First-principles data

r²SCAN predicts that intermetallic Zr₃Zn₂Al (P4/mmm, no. 123) has a mean Bader basin volume V_Bader of Zr of 17.1 Å3, a mean Bader basin volume V_Bader of Zn of 19.7 Å3 and a mean Bader basin volume V_Bader of Al of 20.9 Å3.